crystal; symmetry; case; theory; result
monoclinic Y3GaOS; P21/m; -; r2SCAN meta-GGA; "400–700 nm absorption cross section per volume of a sphere in water in the small-particle limit 25 μm²/μm³; 700–1350 nm absorption cross section per volume of a sphere in water in the small-particle limit 7.9 μm²/μm³"
monoclinic SrNb2V2O11; Cm; -; r2SCAN meta-GGA; "convex hull distance ΔE_hull 0.0 meV atom⁻¹; cohesive energy (E_coh) 6.32 eV per atom; mass density 3.86 g cm⁻³"
Zr (0001)/1L-MoSe2 contact; -; -; r²SCAN+rVV10; "unrelaxed W_sep 2.430 J/m²; interlayer distance 1.973 Å; work function Φ of the contact 4.326 eV; sheet-induced vacuum level shift 0.092 eV"
Pt2Al3; P-3m1; -; PBEsol + spin-orbit coupling; "T_c using a Morel–Anderson pseudopotential μ* of 0.10 0.00 K; T_c using a Morel–Anderson pseudopotential μ* of 0.16 0.00 K"
triclinic C9H9NO2S; P-1; -; r²SCAN+rVV10; "electron density-of-states effective mass 8.5 m₀; conduction-band effective DOS at 300 K 6.2e+20 cm⁻³; splitting between the lowest and second-lowest conduction bands 0.02 eV; m_h* 4.5 m₀; m*_DOS,h 7.0 m₀; hole effective density of states (Nv) at 300 K 4.7e+20 cm⁻³"
monoclinic RhBi2; C2/m; -; r²SCAN+rVV10; "unscreened free-carrier plasma energy ħω_p 4.35 eV; minimum Drude plasma frequency over polarization directions 3.75 eV; lowest plasmon frequency 16.83 eV; solar-weighted absorptance of an optically thick sample 41 %; visible transmittance T_vis at a film thickness of 10 nm 19 %; width of the hyperbolic frequency range 0.00 eV"
orthorhombic SrCa2Co3N3; Cmmm; -; r²SCAN, harmonic; "minimum r2SCAN phonon frequency at cell-doubling zone-boundary points (negative if imaginary) -182 1/cm; wavenumber of the largest imaginary mode at the r²SCAN level (written as negative, 0 if absent) -182 1/cm"
monoclinic YIn2SnSe4; P2/m; -; r²SCAN+rVV10; "partial DOS of Y 4d states at E_F per eV and Y atom 0.26; partial DOS of In 5s states at E_F per eV and In atom 0.39; partial DOS of In 5p states at E_F per eV and In atom 0.036; partial DOS of Sn 5s states at E_F per eV and Sn atom 0.10; partial DOS of Sn 5p states at E_F per eV and Sn atom 0.26; partial DOS of Se 4p states at E_F per eV and Se atom 0.20"
orthorhombic Mn5Co; Cmmm; (010) face, outermost layer 2 Mn, subsurface MnCo; r2SCAN meta-GGA; "local magnetic moment of the topmost Mn atoms 4.08 μ_B; local magnetic moment of the topmost Co atoms 1.74 μ_B"
BePbHgSe3; Cm; on the lattice of BeCdHgSe3; DFT-LDA; calculated bandgap energy 0.8 eV
HoO(NO3); Pcca; -; r²SCAN+rVV10; "m*_DOS,h 10 m₀; hole effective density of states (Nv) at 300 K 8e+20 cm⁻³; energy separation between the two highest valence bands 0.00 eV"
tetragonal NaInTe2; I4/mcm; -; HSE06 hybrid DFT; "calculated smallest valence-to-conduction band separation at the same k-point 1.59 eV; mass density 5.16 g cm⁻³; signed distance to the hull of all other phases (positive above) 20 meV atom⁻¹"
triclinic C42H24N16O2; P-1; -; rVV10; ΔH_f 0.0 eV per atom
trigonal Sc6O; P-31m; -; DFT (PBEsol); "DOS near E_F (about ±0.2 eV) 1.467 states/eV per atom; G_H 42.21 GPa; VRH Young's modulus 105.9 GPa; second-order elastic constant C11 131.7 GPa; second-order elastic constant C12 48.51 GPa; second-order elastic constant C13 37.90 GPa"
tetragonal Mn2CrF6; P42/mnm; -; r²SCAN+U; "average Mn Bader charge 1.66 e; average Cr Bader charge 1.63 e; average F Bader charge -0.82 e"
orthorhombic Ta6Mo5Si; Immm; -; r2SCAN meta-GGA; mean ε2 over 800–2500 nm (interband only, no Drude term) 47
orthorhombic CsErZnSe3; Cmcm; -; r²SCAN+rVV10; "minimum Zn–Se interatomic distance 2.42 Å; minimum Er–Se interatomic distance 2.83 Å; minimum Cs–Se interatomic distance 3.60 Å"
rhombohedral ordered CaHg0.5Zn0.5S2; R3m; -; OFR2; ΔH_f -1.2 eV per atom
Sr2Ag2F7; C2/m; -; r2SCAN meta-GGA; "elastic stiffness constant C44 0.7 GPa; elastic stiffness constant C55 10.0 GPa; elastic stiffness constant C66 4.5 GPa; elastic stiffness constant C15 -13.6 GPa; elastic stiffness constant C25 5.7 GPa; elastic stiffness constant C35 -4.6 GPa"
trigonal SrGeSeO6; P312; at 300 K; r2SCAN meta-GGA; "frequency at 50% cumulative lattice thermal conductivity 85 1/cm; frequency at 90% cumulative lattice thermal conductivity 228 1/cm"
tetragonal In2TeSe4; I4/m; -; perturbation theory (r²SCAN); ion-clamped dielectric constant passed to AMSET 9.1
tetragonal CoPt2Fe2; I4mm; -; r2SCAN meta-GGA; ΔH_f -0.3 eV per atom
trigonal TiSi2C3; P3m1; -; PET-OMAD-S+D3(BJ) (machine-learned potential); "lowest zone-centre optic mode frequency (negative when imaginary) 119.1 1/cm; orientation-averaged phonon thermal conductivity at 300 K 123.3 W m-1 K-1; lattice contribution to the thermal conductivity normal to the c axis at 300 K 154.7 W m-1 K-1; c-axis lattice thermal conductivity at 300 K 60.45 W m-1 K-1; κ_l,avg (300 K, no isotope scattering) 139.2 W m-1 K-1"
monoclinic Zn2Al2S5; P21; -; r2SCAN meta-GGA; "hole effective mass at 2 degrees from the direction perpendicular to the bc plane 0.91 m₀; effective mass of holes in the b direction 3.1 m₀; effective hole mass along a direction tilted 2° from the c axis 4.8 m₀"